Computed values

Crystal; Space group; System; Functional; SOC-corrected G₀W₀ bandgap (HSE06 starting point) [eV]; Splitting between majority- and minority-spin CBMs (HSE06-based G0W0, SOC included) [eV]; Energy of the lowest unoccupied d state above the CBM (G0W0 on HSE06, with SOC) [eV]
V2ScO6; Cm; start: HSE06; spin-polarised G₀W₀@HSE06 (with r2SCAN+U's spin-orbit coupling added); 2.45; 0.00; 0.00